Compound & Space group & Method & Result \\
\hline
Li$_{4}$NbO$_{4}$ & I4/m, tetragonal & r²SCAN & distance to the convex hull 106 meV per atom; E$_{coh}$ 4.99 eV per atom; total DOS at the Fermi energy 0.03 per eV per atom; unrenormalized Sommerfeld coefficient γ$_{0}$ 0.63 mJ/(mol K²); ρ$_{calc}$ 3.22 g/cc \\
YNi$_{2}$Ga$_{2}$ & I4/mmm, tetragonal & r²SCAN & distance to the convex hull 66 meV per atom; E$_{coh}$ 4.38 eV per atom; total DOS at the Fermi energy 0.61 per eV per atom; unrenormalized Sommerfeld coefficient γ$_{0}$ 7.20 mJ/(mol K²); ρ$_{calc}$ 7.17 g/cc \\
CaAuAl$_{3}$ & I4mm, tetragonal & r²SCAN & distance to the convex hull 0.0 meV per atom; E$_{coh}$ 3.80 eV per atom; total DOS at the Fermi energy 0.35 per eV per atom; unrenormalized Sommerfeld coefficient γ$_{0}$ 4.15 mJ/(mol K²); ρ$_{calc}$ 5.24 g/cc; formation energy per atom including spin-orbit coupling -0.558 eV per atom \\
La$_{2}$CuGa$_{10}$ & I4/mmm, tetragonal & r²SCAN & distance to the convex hull 0.0 meV per atom; E$_{coh}$ 3.58 eV per atom; total DOS at the Fermi energy 0.22 per eV per atom; unrenormalized Sommerfeld coefficient γ$_{0}$ 6.6 mJ/(mol K²); ρ$_{calc}$ 6.88 g/cc \\
BaPd$_{6}$In$_{12}$ & R$\bar{3}$m, rhombohedral & r²SCAN & distance to the convex hull 70 meV per atom; E$_{coh}$ 3.40 eV per atom; total DOS at the Fermi energy 0.41 per eV per atom; unrenormalized Sommerfeld coefficient γ$_{0}$ 18.4 mJ/(mol K²); ρ$_{calc}$ 8.41 g/cc \\
Zr3Ru4P4 & Immm & r²SCAN & distance to the convex hull 42 meV per atom; E$_{coh}$ 6.15 eV per atom; total DOS at the Fermi energy 0.42 per eV per atom; unrenormalized Sommerfeld coefficient γ$_{0}$ 10.8 mJ/(mol K²); ρ$_{calc}$ 8.05 g/cc \\
Pd$_{4}$PtZn$_{5}$ & P4/mmm, tetragonal & r²SCAN & distance to the convex hull 3 meV per atom; E$_{coh}$ 3.55 eV per atom; total DOS at the Fermi energy 0.20 per eV per atom; unrenormalized Sommerfeld coefficient γ$_{0}$ 4.7 mJ/(mol K²); ρ$_{calc}$ 11.27 g/cc; formation energy per atom including spin-orbit coupling -0.596 eV per atom \\
Cs2ScV3F12 & R-3m & r2SCAN+U & distance to the convex hull 0.0 meV per atom; total DOS at the Fermi energy 0.11 per eV per atom; unrenormalized Sommerfeld coefficient γ$_{0}$ 4.5 mJ/(mol K²); ρ$_{calc}$ 3.84 g/cc \\
Mn$_{2}$CoAl & F$\bar{4}$3m, cubic & r²SCAN & distance to the convex hull 29 meV per atom; E$_{coh}$ 3.98 eV per atom; total DOS at the Fermi energy 0.22 per eV per atom; unrenormalized Sommerfeld coefficient γ$_{0}$ 2.12 mJ/(mol K²); ρ$_{calc}$ 6.54 g/cc \\
K$_{3}$Li$_{2}$TlF$_{9}$ & P$\bar{3}$m1, trigonal & r²SCAN & distance to the convex hull 59 meV per atom; E$_{coh}$ 3.63 eV per atom; total DOS at the Fermi energy 0.49 per eV per atom; unrenormalized Sommerfeld coefficient γ$_{0}$ 17.4 mJ/(mol K²); ρ$_{calc}$ 4.02 g/cc; formation energy per atom including spin-orbit coupling -2.573 eV per atom \\
Ra$_{3}$Mg$_{2}$Sb$_{4}$ & C2/m, monoclinic & r2SCAN+rVV10 & distance to the convex hull 0.0 meV per atom; E$_{coh}$ 3.19 eV per atom; total DOS at the Fermi energy 0.09 per eV per atom; unrenormalized Sommerfeld coefficient γ$_{0}$ 1.80 mJ/(mol K²); ρ$_{calc}$ 6.01 g/cc; formation energy per atom including spin-orbit coupling -0.993 eV per atom \\
Zr$_{2}$Cr$_{4}$Al$_{3}$C$_{3}$ i-MAX phase & - & r²SCAN & distance to the convex hull 14 meV per atom; E$_{coh}$ 5.36 eV per atom; total DOS at the Fermi energy 0.43 per eV per atom; unrenormalized Sommerfeld coefficient γ$_{0}$ 12.1 mJ/(mol K²); ρ$_{calc}$ 5.51 g/cc \\
Rb$_{3}$Ce$_{3}$InS$_{8}$ & R$\bar{3}$m, rhombohedral & r2SCAN+rVV10 & distance to the convex hull 55 meV per atom; E$_{coh}$ 4.67 eV per atom; total DOS at the Fermi energy 0.99 per eV per atom; unrenormalized Sommerfeld coefficient γ$_{0}$ 35.0 mJ/(mol K²); ρ$_{calc}$ 3.89 g/cc \\
Sr$_{2}$PdAl$_{6}$ & P$\bar{3}$m1, trigonal & r²SCAN & distance to the convex hull 108 meV per atom; E$_{coh}$ 3.59 eV per atom; total DOS at the Fermi energy 0.42 per eV per atom; unrenormalized Sommerfeld coefficient γ$_{0}$ 8.91 mJ/(mol K²); ρ$_{calc}$ 3.86 g/cc \\
Sc5Mg2Hf & I4/mmm & r²SCAN & distance to the convex hull 22 meV per atom; E$_{coh}$ 3.74 eV per atom; total DOS at the Fermi energy 0.84 per eV per atom; unrenormalized Sommerfeld coefficient γ$_{0}$ 15.84 mJ/(mol K²); ρ$_{calc}$ 3.94 g/cc; formation energy per atom including spin-orbit coupling -0.001 eV per atom \\
Ca$_{2}$RhIrZn & Imm2, orthorhombic & r²SCAN & distance to the convex hull 24 meV per atom; E$_{coh}$ 4.12 eV per atom; total DOS at the Fermi energy 0.47 per eV per atom; unrenormalized Sommerfeld coefficient γ$_{0}$ 5.55 mJ/(mol K²); ρ$_{calc}$ 7.21 g/cc; formation energy per atom including spin-orbit coupling -0.473 eV per atom \\